Computed values

formula & case & functional & remark & result \\
\hline
a-ZrAlO (atomic ratio Zr:Al:O = 18.2:18.2:63.6) & Cl interstitial ($\mathrm{Cl_{i}}$) & HSE06 & this method failed its lab check; a learned potential made the glass & site-to-site spread (1σ) of the (+1/0) transition level above the valence band maximum 0.38 eV; site-to-site spread (1σ) of the (0/-1) transition level above the valence band maximum 0.24 eV; site-to-site spread (1σ) of the (+1/-1) transition level above the valence band maximum 0.19 eV \\
a-SiNO (atomic ratio Si:N:O = 40:40:20) & Zr incorporated on the Si site (ZrSi) & HSE06 & this method failed its lab check in oxides; a learned potential made the glass; the carrier often lies away from the defect & site-to-site spread (1σ) of the (+1/0) transition level above the valence band maximum 0.36 eV \\
a-InGaZnO (atomic ratio In:Ga:Zn:O = 14.3:14.3:14.3:57.1) & F interstitial ($\mathrm{F_{i}}$) & HSE06 & this method failed its lab check; a learned potential made the glass; the carrier often lies away from the defect & site-to-site spread (1σ) of the (0/-1) transition level above the valence band maximum 0.36 eV \\
a-NbO (atomic ratio Nb:O = 28.6:71.4) & H interstitial ($\mathrm{H_{i}}$) & HSE06 & this method failed its lab check; a learned potential made the glass; the carrier often lies away from the defect & site-to-site spread (1σ) of the (+1/0) transition level above the valence band maximum 0.18 eV \\